Computed values

Compound & Space group & Case & Functional & Result \\
\hline
NiCu & R-3m & on the lattice of PtCu & DFT-PBEsol & mean Fermi velocity ⟨vF⟩ 2.850 10⁵ m/s; maximum atom-resolved spin moment 0.330 Bohr magnetons \\
MoTiN2 & P-6m2 & on the lattice of HfTiN2 & DFT (LDA) & density of states within about 0.2 eV of the Fermi energy 0.667 states/eV per atom; mean Fermi velocity ⟨vF⟩ 3.265 10⁵ m/s \\